First-principles data

Within DFT-PBEsol, InAlPSb (P21/m) is found to have an electronic density of states near the Fermi level (within about 0.2 eV) of 0.296 states/eV per atom.

Within DFT-r2SCAN, monoclinic AgMoO2(PO4) (No. 14) is found to have an average QTAIM atomic volume of Ag of 19.1 Å3, an average QTAIM atomic volume of Mo of 8.9 Å3, an average QTAIM atomic volume of P of 2.7 Å3 and an average QTAIM atomic volume of O of 13.9 Å3.

Electron transport in monoclinic Ga2Se2S (No. 9) was studied in HSE06+SOC, where its maximum power factor divided by relaxation time at 600 K with a Seebeck coefficient magnitude of at least 100 μV/K equals 5.1 ×10¹⁰ W/(m K² s).

Within r2SCAN+U, orthorhombic Mg14ZnCrO16 (No. 47) is found to have an effective hole mass along the crystallographic c axis of 1.4 m0 and a hole effective mass along the a axis of 1.5 m0.

a film of Mg(0001) on BaF2(111) was studied in r2SCAN+rVV10 (remark: this method failed a lab check: a work of adhesion's change between two substrates), where its work of interfacial separation per unit area equals 0.390 J m-2, its work of adhesion (capped at twice the metal surface energy) equals 0.387 J m-2 and its θc equals 115 °.

tetragonal ordered BaZr0.25Ti0.75O3 (No. 107) was studied in DFT-HSE06, where its computed energy gap including spin-orbit interaction equals 3.54 eV.

Within r2SCAN+U shifted to the HSE06 gap, monoclinic CrTiO4 (No. 12) is found to have a refractive index along a* (λ = 589 nm) of 2.40, a RI at 589 nm (along b) of 2.93 and a real part of the refractive index for E ∥ c at 589 nm of 2.98.

amorphous Hf-doped Ta2O5 (20 cation % Hf) was studied in r2SCAN+rVV10 (remark: a learned potential made the glass), where its phonon heat capacity Cv(500 K) in the harmonic approximation equals 0.341 J g⁻¹ K⁻¹ and its phonon heat capacity Cv(600 K) in the harmonic approximation equals 0.353 J g⁻¹ K⁻¹.

Within r2SCAN+SOC, KLiCdSe2 (P3m1) is found to have a r2SCAN band gap with spin-orbit coupling of 1.52 eV.

Within DFT-r2SCAN, tetragonal Mg4Ag5In (No. 123) is found to have an elastic stiffness C11 of 85.3 GPa, an elastic stiffness C12 of 63.3 GPa, an elastic stiffness C13 of 63.5 GPa, an elastic stiffness C33 of 92.3 GPa, an elastic stiffness C44 of 45.9 GPa and an elastic stiffness C66 of 49.4 GPa.

Within SevenNet-l3i5 (machine-learned potential), rhombohedral Rh3PtCu3 (No. 160) is found to have an average volume per atom of 13.7 A^3/atom.

The (021) surface of monoclinic La23TcO25(O2)11F (No. 6) was studied in DFT-r2SCAN (remark: may be polar), where its specific surface energy equals 0.69 J m-2.

Within B1WC, orthorhombic Mg2PtO4 (No. 65) is found to have a computed direct band gap of 3.570 eV.

A Li_i center in hexagonal Ga(IO3)3 (No. 173) (atomic chemical potentials pinned by the products of host decomposition) was studied in r2SCAN with HSE06 band edges (remark: further charges may be stable), where its E_form at the VBM (q = +1) equals -2.39 eV and its E_form at the VBM (q = 0) equals 1.15 eV.

amorphous Al38Sn35In27 oxide was studied in r2SCAN+rVV10 (remark: a learned potential made the glass), where its optical dielectric constant equals 3.77 and its total static dielectric constant equals 13.0.

HoCuGe (P63mc) was studied in DFT-r2SCAN, where its average volume per atom equals 18.4 A^3/atom.